Computed values

* C10H8Cl2MnN2 (Pban): r2SCAN+rVV10 shifted to the HSE06 gap long-wavelength refractive index 1.81, optical dielectric constant 3.28, optical constant n at 589 nm 1.86, long-wavelength birefringence 0.326, birefringence value (Δn) at λ = 589 nm 0.367, Abbe value 25